First-principles data

formula & space group & case & theory & remark & result \\
\hline
orthorhombic SrY₂GeN₄ & Cmcm & - & r2SCAN + SOC & - & undoped carriers of each sign (900 K) 1.8e+16 per cm³ \\
BaLaCd2Sn2 & P-3m1 & - & r2SCAN & doubtful: it relaxed to a cell whose proportions differ from the given one's by over 8% & volume 32 Å³/atom \\
MgNiIrIn & F-43m & - & r2SCAN & - & energy of formation -0.3 eV/atom \\
monoclinic Sr₂PtBi₂ & C2/m & - & r2SCAN+rVV10 & - & magnetisation 0.022 T; spin polarisation at Fermi level 26 % \\
Lu2Cu6In3GaO12 & P-31m & temperature: 300, grain: 50 & Boltzmann equation in r2SCAN+U & - & lattice thermal conductivity in its worst direction at 300 K by the Boltzmann equation in r2SCAN+U 8.62 W/(m K); ratio of the best direction's lattice thermal conductivity to the worst's at 300 K by the Boltzmann equation in r2SCAN+U 1.16; mean width of the phonons, as a share of their frequency, at 300 K by the Boltzmann equation in r2SCAN+U 1.69 %; share of the lattice thermal conductivity that is tunnelling between modes at 300 K by the Boltzmann equation in r2SCAN+U 4.17 %; mean lattice thermal conductivity in r2SCAN+U at 300 K in grains of 50 nm 4.3 W/(m K) \\
tetragonal Ni₈P & I4/mmm & - & r2SCAN & doubtful & shear modulus (Hill average) 85.01 GPa; Young's modulus (Hill average) 225.8 GPa; elastic constant C11 372.3 GPa; elastic constant C12 106.2 GPa; elastic constant C13 180.1 GPa; elastic constant C33 291.9 GPa \\
cassiterite (SnO₂) & - & (100) biaxial strain, ε = +2% & rigid-ion Morse (force field) & - & lowest optical phonon at the zone centre (negative if imaginary) 169.2 cm⁻¹ \\
orthorhombic Ga₃Al₂As₃Sb₂ & Imm2 & neutral As vacancy (V_As) (next to 4 Al), 30 atoms per supercell, pure elements as reference & r2SCAN & - & defect formation energy 4.3 eV \\
RaInSb & Pnma & - & r2SCAN+rVV10 & - & states at the Fermi level 0.056 per eV per atom \\
monoclinic InGa₃O₆ & Cm & - & r2SCAN & - & electrons per atom (filled shells, In 5s) 0.5; band centre from the valence band top (filled shells, In 5s) -4.59 eV; electrons per atom (filled shells, In 5p) 0.7; band centre from the valence band top (filled shells, In 5p) -2.88 eV; electrons per atom (filled shells, Ga 4s) 0.5; band centre from the valence band top (filled shells, Ga 4s) -5.72 eV \\
tetragonal BaSrCa₂Zn & P4/mmm & - & r2SCAN & - & daylight through a 10 nm film 51 %; width of hyperbolic range 0.00 eV; mean interband ε2 from 800 to 2500 nm 28 \\
tetragonal VNi₅Al₄ & P4/mmm & - & r2SCAN & - & mean spins with what they induce (V) 2.34 μB \\
monoclinic Tl₃BS₃ & P2₁/m & S vacancy (V_S), 4f site at (0.25, 0.59, 0.18), at the chemical potential limit giving the lowest defect formation energy & r2SCAN with HSE06 band edges & further charges may be stable & formation energy with Fermi level in mid gap 1.22 eV \\
monoclinic BaAu₂BiSb & P2₁/m & - & r2SCAN & - & lattice constant a 4.940 Å; lattice constant b 4.884 Å; lattice constant c 11.50 Å; density 10.32 g/cm³; mean distance to the nearest neighbour 2.914 Å; β of the conventional cell 90.95 ° \\
cubic Cr₃Al & Pm3̄n & - & r2SCAN & metallic, and in good metals electrons carry most of the heat & bulk over shear modulus 1.27; longitudinal sound speed 5.89 km/s; transverse sound speed 3.66 km/s; mean sound speed 4.03 km/s; Debye temperature 492 K; minimum lattice thermal conductivity 1.2 W/(m K) \\
trigonal Sr₃ZrTi₂O₉ & P3̄m1 & - & PBEsol & - & mean electron mass 0.57 m_e \\
orthorhombic RbMgAlH₆ & Imma & - & r2SCAN & - & energy above hull 0.0 meV/atom; cohesive energy 2.51 eV/atom; density 2.17 g/cm³ \\
monoclinic K₂Nb₃O₅Cl₇ & C2/c & (100) surface plane, K-terminated, with 3 Cl beneath, from the bulk band edges & HSE06 & - & surface ionization energy 7.9 eV \\
ScCuAgZn & F-43m & - & r2SCAN & - & elastic constant (C11) 121 GPa; elastic constant (C12) 95.7 GPa; elastic constant (C44) 34.3 GPa \\
MgMoN2 & P63/mmc & - & r2SCAN & - & elastic constant C33 557.8 GPa; elastic constant C44 183.8 GPa; Poisson's ratio (Hill average) 0.195; longitudinal speed of sound in a polycrystal 9.184 km/s; transverse speed of sound in a polycrystal 5.652 km/s; elastic Debye temperature 872.1 K \\
β-Ga₂O₃ & - & oxygen–gallium divacancy (V_O–V_Ga) & HSE06 & v_Ga–v_O can rearrange into a lower defect & net spin moment (charge 0) 1 μB; net spin moment (charge -1) 0 μB \\
orthorhombic MgZr₃N & Pmmm & (100) biaxial strain, ε = -2.4% & PBEsol & - & lowest optical phonon at the zone centre (negative if imaginary) 142.6 cm⁻¹ \\
monoclinic Li₂CuO₂ & C2/m & (001) surface plane, Li-terminated, with O beneath & r2SCAN & - & moment within spheres of topmost atoms (Cu) 0.62 μB \\
trigonal BaMg₂Bi₂ & P3̄m1 & - & r2SCAN+rVV10 & - & bulk over shear modulus 1.48; longitudinal sound speed 3.43 km/s; transverse sound speed 2.05 km/s; mean sound speed 2.26 km/s; Debye temperature 208 K; minimum lattice thermal conductivity 0.40 W/(m K) \\